VBO4 in #82 was studied in r2SCAN meta-GGA, where its volume of the conventional unit cell (Z = 2) equals 168.1 Å³.
MgCuAu2 in Fm-3m was studied in r2SCAN meta-GGA, where its unit cell volume equals 253.0 Å³ and its number of atoms in the cell equals 16.
Within r2SCAN meta-GGA, Al2Si7As2 in #160 is found to have a unit cell volume (hexagonal axes) of 1393 Å³ and a number of atoms in the cell of 66.
Rb6OTe2 in #225 was studied in r2SCAN+D3(BJ)-ATM, where its conventional cell volume equals 1324 Å³ and its number of atoms in the cell equals 36.
Within GGA-PBEsol, NaCuNb2O6 in #146 is found to have a volume of the conventional unit cell (hexagonal axes) of 339.9 Å³, a number of formula units Z of 3 and a volume per atom of 11.33 Å³.
ScIrGe in #62 was studied in GGA-PBE, where its unit cell volume (12 atoms) equals 203.2 Å³ and its volume per atom equals 16.93 Å³.
CaPdAlSi2 in I-4m2 was studied in r2SCAN+SOC, where its volume of the conventional unit cell equals 175.4 Å³ and its number of atoms in the cell equals 10.
Li2HgSn in #216 was studied in r2SCAN+rVV10, where its volume of the conventional unit cell (16 atoms) equals 303.8 Å³.
Sc2In3AlN6 in #8 was studied in MACE-MPA-0 (machine-learned potential), where its conventional cell volume (24 atoms) equals 282.8 Å³ and its volume per atom equals 11.78 Å³.
Within GGA-PBEsol, MgCdZnSeS2 in #5 is found to have a volume of the unit cell (24 atoms) of 554.8 Å³.
MoRu in P4/nmm was studied in DFT-LDA, where its unit cell volume (4 atoms) equals 58.01 Å³.
Within r2SCAN meta-GGA, Sc3O2S2 in #12 is found to have a unit cell volume of 222.5 Å³ and a number of formula units Z of 2.
Within r2SCAN meta-GGA, Rb2CdSiTe4 in #121 is found to have a conventional cell volume (16 atoms) of 575.2 Å³.
Ba3LaInP4 in R3m was studied in r2SCAN meta-GGA, where its cell volume (hexagonal axes, 27 atoms) equals 858.1 Å³ and its volume per atom equals 31.78 Å³.
CrO2 in #160 was studied in DFT-LDA, where its unit cell volume (hexagonal axes) equals 82.42 Å³ and its number of atoms in the cell equals 9.
Ta5Co in Cmmm was studied in r2SCAN+rVV10, where its conventional cell volume (Z = 2) equals 200.1 Å³ and its volume per atom equals 16.68 Å³.